Simulation summary

formula & symmetry & theory & result \\
\hline
orthorhombic MgSiN2 & Pna21 & DFT-r2SCAN & volume of the conventional unit cell 169.3 Å³; number of formula units Z 4 \\
AuGaSe2 & P42/m & DFT-HSE06 & unit-cell volume 271.6 Å³; number of formula units Z 2 \\